* MoIr2 (Cmcm, orthorhombic): PBEsol unit cell volume (12 atoms) 172.2 Å³
* Cs2Ba2Zn3P4 (P-3m1, trigonal): r2SCAN unit cell volume 642.4 Å³, number of formula units Z 2
* In (R-3m): MACE-MPA-0 (machine-learned potential) (remark: doubtful) unit cell volume (hexagonal axes) 81.64 Å³, number of atoms in the cell 3
* CoPtCu (P3m1, trigonal): PBEsol unit cell volume 37.78 Å³, number of atoms in the cell 3, volume per atom 12.59 Å³
* NaIn2 (P6/mmm, hexagonal): PET-OMat-S (machine-learned potential) unit cell volume (Z = 1) 81.02 Å³
* Ti4CoC2 (Cmcm, orthorhombic): r2SCAN unit cell volume (28 atoms) 343.6 Å³
* HgZn3Te4 (Pmm2): r2SCAN unit cell volume (8 atoms) 241.1 Å³
* In2GaN3 (P3m1): PBEsol unit cell volume 84.72 Å³, number of formula units Z 1, volume per atom 14.12 Å³